MACE-MPA-0 (machine-learned potential) gives Ru2PtCuCo2Si6 (#6) (remark: doubtful: it relaxed to a cell whose proportions differ from the given one's by over 8%; without LO-TO splitting) a highest zone-center phonon frequency of 450 cm⁻¹.

PET-OMat-S (machine-learned potential) predicts that AlIn4P3Sb2 (#44) (remark: without LO-TO splitting) has a highest zone-center phonon frequency of 348 cm⁻¹.

r2SCAN meta-GGA gives ScCsTe2 (#194) (remark: without LO-TO splitting) a highest zone-center phonon frequency of 244 cm⁻¹.

r2SCAN meta-GGA predicts that Ag2Ba2TeSeF2 (#99) (remark: without LO-TO splitting) has a highest zone-center phonon frequency of 255 cm⁻¹.

GGA-PBEsol predicts that Pd6NiCr (#123) (remark: not the ground state; doubtful; without LO-TO splitting) has a highest zone-center phonon frequency of 238 cm⁻¹.

r2SCAN meta-GGA gives MgCaSbH (#129) (remark: without LO-TO splitting) a highest zone-center phonon frequency of 811 cm⁻¹.

r2SCAN+U gives MgMnO5P (#9) (remark: without LO-TO splitting) a highest zone-center phonon frequency of 1095 cm⁻¹.

r2SCAN meta-GGA gives Be2MgN2 (#164) (remark: without LO-TO splitting) a highest zone-center phonon frequency of 813 cm⁻¹.

DFT-LDA predicts that CV2 (#164) (sheared by +5.4% between the [0001] and [1-100] axes) (remark: without LO-TO splitting) has a highest zone-center phonon frequency of 729 cm⁻¹.

r2SCAN meta-GGA predicts that Ca2SSe (#166) (+0.75% (0001) biaxial strain) (remark: without LO-TO splitting) has a highest zone-center phonon frequency of 264 cm⁻¹.

HSE06 hybrid DFT predicts that Hf2Cu2Si2AsP (P4mm) (remark: without LO-TO splitting) has a highest zone-center phonon frequency of 325 cm⁻¹.

r2SCAN meta-GGA predicts that ZnCu2CaBa2O6 (#123) (remark: without LO-TO splitting) has a highest zone-center phonon frequency of 785 cm⁻¹.

rVV10 gives C7H8Se (P21) (remark: without LO-TO splitting) a highest zone-center phonon frequency of 3118 cm⁻¹.

PET-OMat-S (machine-learned potential) predicts that ThTeF2 (#59) (remark: without LO-TO splitting) has a highest zone-center phonon frequency of 366 cm⁻¹.

PET-OMat-S (machine-learned potential) predicts that Ni5V (#12) (ε_[001] = +0.5%, uniaxial) (remark: without LO-TO splitting) has a highest zone-center phonon frequency of 274 cm⁻¹.

Stillinger-Weber (force field) gives Hg6CdTe7 (#160) (remark: without LO-TO splitting) a highest zone-center phonon frequency of 198 cm⁻¹.

r2SCAN meta-GGA predicts that CrLaSe3 (#62) (remark: without LO-TO splitting) has a highest zone-center phonon frequency of 281 cm⁻¹.

PET-OMat-S (machine-learned potential) gives Y4ScP5 (I4/m) (remark: without LO-TO splitting) a highest zone-center phonon frequency of 295 cm⁻¹.

HSE06 hybrid DFT gives Ga3AlS4 (#5) (remark: without LO-TO splitting) a highest zone-center phonon frequency of 438 cm⁻¹.

PET-MAD-S 1.6 (machine-learned potential) predicts that zinc titanium nitride (#122) (remark: without LO-TO splitting) has a highest zone-center phonon frequency of 706 cm⁻¹.

MACE-MPA-0 (machine-learned potential) predicts that MgAs2S6 (C2/m) (remark: without LO-TO splitting) has a highest zone-center phonon frequency of 359 cm⁻¹.

r2SCAN+rVV10 predicts that Sn2CaSrTe4 (#10) (remark: without LO-TO splitting) has a highest zone-center phonon frequency of 170 cm⁻¹.

DFT-LDA gives PoSe2 (R-3m) (remark: without LO-TO splitting) a highest zone-center phonon frequency of 202 cm⁻¹.

HSE06 hybrid DFT gives B2 PdCu (Pm-3m) (-0.5% biaxial strain in the (111) plane) (remark: without LO-TO splitting) a highest zone-center phonon frequency of 214 cm⁻¹.